At the r2SCAN+rVV10 level, orthorhombic Nd4ZnTe3 in Cmmm, no. 65 shows a cell volume (Z = 2) of 492.8 Å³.
At the PET-MAD-S 1.6+D3(BJ) (machine-learned potential) level, orthorhombic C2Cl6Br5SeTa in Cmc2_1, no. 36 shows a unit-cell volume (60 atoms) of 1768 Å³.
At the hybrid DFT (HSE06) level, Cd4Sb2S in I4/mmm shows a volume of the conventional unit cell of 390.5 Å³ and a number of formula units Z of 2.
According to DFT (PBEsol), trigonal ordered Ti0.5Hf0.5C in P3m1, no. 156 has a cell volume (4 atoms) of 53.32 Å³.